{"compound": "MnGa2S4", "space_group": "I-42m", "method": "r²SCAN", "largest local spin moment inside an integration sphere [μ_B]": 4.18}
{"compound": "Sr2CeTa2N6", "space_group": "I4/mmm", "method": "r²SCAN", "ΔE(VB1–VB2) [eV]": 0.34}
{"compound": "SrLaMgTaO6", "space_group": "Pc", "method": "r²SCAN", "maximum phonon wavenumber [cm^-1]": 784, "frequency of the highest longitudinal optical (LO) mode at the Γ point [cm^-1]": 784, "phonon band centre [cm^-1]": 325, "Debye temperature θD from the average phonon frequency [K]": 624, "width of the widest forbidden frequency range between phonon bands [cm^-1]": 71, "ZPE [meV per atom]": 60.5}
{"compound": "Y2MnIr4Si3", "space_group": "P-4m2", "system": "point defect Sc_Y, substitution level 1/8", "method": "PBEsol", "remark": "not the ground state", "energy of substitution [eV]": 0.55}
{"compound": "CaYZnIn", "space_group": "P4mm", "method": "r²SCAN", "plasma frequency ωp [eV]": 4.35, "root mean square (RMS) electron velocity on the Fermi surface [×10⁵ m/s]": 6.59, "resistivity–mean free path product (ρλ) [×10⁻¹⁶ Ω m²]": 18.0, "minimum plasma frequency [eV]": 3.65, "ħω_p (max) [eV]": 4.66, "product of resistivity and electron mean free path along the most favourable axis [×10⁻¹⁶ Ω m²]": 15.8}
{"compound": "SrWN3", "space_group": "P1", "method": "r²SCAN", "vib. free energy (50 K) [meV per atom]": 70, "vib. free energy (100 K) [meV per atom]": 68, "vib. free energy (200 K) [meV per atom]": 58, "vib. free energy (298 K) [meV per atom]": 39, "vib. free energy (600 K) [meV per atom]": -52, "vib. free energy (1000 K) [meV per atom]": -226}
{"compound": "Ca3Sn2", "space_group": "P4/mbm", "method": "r²SCAN", "total spin moment M_spin with spin–orbit coupling (SOC) [μB per formula unit]": 0.48}
{"compound": "Hf2Ga3", "space_group": "P-1", "method": "PET-MAD-S 1.6 (machine-learned potential)", "formation enthalpy [eV/atom]": -0.33}
{"compound": "Na3OsO4", "space_group": "P2/c", "method": "HSE06", "calculated energy band gap [eV]": 2.78}
{"compound": "BaSrRhIn", "space_group": "R3m", "method": "r2SCAN+rVV10", "remark": "elastically unstable", "crystallographic density Dx [g/cc]": 4.82}
{"compound": "Sr4ZnIr3O12", "space_group": "P-1", "method": "r²SCAN", "magnetic moment [μB per atom]": 0.25}
{"compound": "TaCrSi", "space_group": "Pnma", "method": "r²SCAN", "V/N [Å3/atom]": 14.4}
{"compound": "TaCoNi", "space_group": "Cmcm", "method": "MACE-MPA-0 (machine-learned potential)", "lowest Γ-point phonon frequency excluding acoustic modes (imaginary reported as negative) [cm^-1]": 101.5}
{"compound": "Fe2Pt3Ni", "space_group": "C2/m", "method": "WC", "magnetic moment [μB per atom]": 1.27}
{"compound": "ZnAlPSe", "space_group": "R3m", "method": "r2SCAN+rVV10", "V/N [Å3/atom]": 21.3}
{"compound": "TiNiAl2", "space_group": "P4/mmm", "method": "r²SCAN", "avg. Bader charge (Ti) [e]": 0.75, "avg. Bader charge (Ni) [e]": -2.09, "avg. Bader charge (Al) [e]": 0.67}
{"compound": "L12 Fe3Pt", "system": "(111) biaxial strain, ε∥ = +3%, ε⊥ = 0", "method": "PBEsol", "remark": "without LO-TO splitting", "highest phonon wavenumber at q = 0 (without LO–TO splitting) [cm^-1]": 264}
{"compound": "Y6Bi2SbTe3", "space_group": "C2/m", "method": "r2SCAN+rVV10", "remark": "metallic, and in good metals electrons carry most of the heat", "B/G ratio": 1.73, "compressional wave velocity [km s⁻¹]": 4.10, "shear wave velocity [km s⁻¹]": 2.34, "average speed of sound [km s⁻¹]": 2.60, "TD [K]": 250, "amorphous limit of the lattice thermal conductivity [W/m-K]": 0.51}
{"compound": "bismuth replacing silicon at the interface between Ti5Si3(10-11) and Si(001)", "system": "1.69 x 10^14 cm^-2", "method": "HSE06", "remark": "another sort of site lies lower; the contact is strongly strained; a lone dopant may differ; an idealized interface; the same calculation in r2SCAN failed its lab check", "relative energy when substituting for Si in the bulk-like region of Si (main interface site = 0) [eV]": 0.88, "substitutional impurity energy in the third atomic plane of silicon, referenced to the principal interface site [eV]": 0.00, "relative energy E_rel on a lattice site in the 1st atomic plane of Si (main interface site taken as zero) [eV]": 0.12, "substitutional impurity energy on the silicon site in the bulk region of Ti5Si3, referenced to the principal interface site [eV]": 1.39}
{"compound": "BaIrV2O8", "space_group": "P-3", "method": "r²SCAN", "energy above the ground-state hull [meV per atom]": 59, "cohesive energy (E_coh) [eV/atom]": 5.75, "crystallographic density Dx [g/cc]": 5.26, "formation enthalpy with spin-orbit coupling [eV/atom]": -2.326}
{"compound": "VCoPdPt", "space_group": "I-4m2", "method": "r2SCAN + SOC", "spin magnetization μ₀M [T]": 0.06}
{"compound": "V15Au", "space_group": "Pmmm", "method": "r²SCAN", "remark": "metallic, and in good metals electrons carry most of the heat", "B/G ratio": 3.06, "compressional wave velocity [km s⁻¹]": 6.17, "shear wave velocity [km s⁻¹]": 2.94, "average speed of sound [km s⁻¹]": 3.31, "TD [K]": 413, "amorphous limit of the lattice thermal conductivity [W/m-K]": 1.2}
{"compound": "AuSi", "space_group": "Cmcm", "method": "r2SCAN+rVV10", "magnetic moment [μB per atom]": 0.00}
{"compound": "InAl5AsSb5", "space_group": "P3m1", "method": "HSE06", "lowest Γ-point phonon frequency excluding acoustic modes (imaginary reported as negative) [cm^-1]": 32.76}
{"compound": "ScRhSb2", "space_group": "P-3m1", "method": "HSE06", "calculated energy band gap [eV]": 0.00}
{"compound": "Na(NO3)2(O2)", "space_group": "P-1", "method": "r2SCAN+rVV10 shifted to the HSE06 gap", "direct absorption edge (α = 10 μm⁻¹) [eV]": 0.78, "coefficient of direct absorption for 589 nm light [per μm]": 0.067}
{"compound": "Mg2Zn7", "space_group": "R-3m", "method": "r²SCAN", "elastic constant C11 [GPa]": 135, "elastic constant C12 [GPa]": 54.4, "elastic constant C13 [GPa]": 36.9, "elastic constant C33 [GPa]": 162, "elastic constant C44 [GPa]": 28.7, "elastic constant C14 [GPa]": 6.5}
{"compound": "K2LiGaF6", "space_group": "Fm-3m", "system": "point defect Ba_K, growth conditions giving the lowest defect formation energy", "method": "r2SCAN with HSE06 band edges", "defect formation energy ΔHD,q (q = +1, EF = EV) [eV]": -5.48, "defect formation energy ΔHD,q (q = -1, EF = EV) [eV]": 9.75}
{"compound": "Ti2V", "space_group": "P-3m1", "method": "PBEsol", "Debye temperature derived from elastic moduli [K]": 323.9}
{"compound": "NiSi2P3", "space_group": "Imm2", "method": "PBEsol+DMFT", "calculated energy band gap [eV]": 0.00}
{"compound": "Mg3BeS4", "space_group": "I-42m", "method": "r²SCAN", "shear elastic modulus [GPa]": 28, "elastic modulus [GPa]": 74}
{"compound": "marcasite-type FeSe2", "space_group": "Pnnm", "method": "PET-OMAD-S (machine-learned potential)", "B0 [GPa]": 127, "experiment": "bulk modulus = 114.1 GPa (marcasite type (ferroselite), single crystal, 298 K, third-order Birch-Murnaghan fit, pressure derivative fixed at 4.6, X-ray diffraction under pressure)"}